Calculated properties

Q: What does HSEsol give for Sr6AsP2At3 (space group C2/c)?
A: The energy relative to the C2/m ordering with 67% unlike pairs is 0.000 meV/atom.